As₂Li₂Mg in #12 (start: HSE06) was studied in G0W0 from HSE06 with spin-orbit coupling, where its energy margin of the class assignment at the G0W0 level equals 0.24 eV and its signed inversion gap at the G0W0 level (negative when bands are inverted) equals 0.24 eV.